RhGa on top of 4H-SiC(0001)
functional: r2SCAN with HSE06 band edges
remark: this method failed its lab check
Schottky barrier to the conduction band: 1.66 eV
Schottky barrier to the valence band: 1.47 eV

RhGe on SiGe(110)
functional: r2SCAN with HSE06 band edges
Schottky barrier to the conduction band: 0.816 eV
Schottky barrier to the valence band: 0.218 eV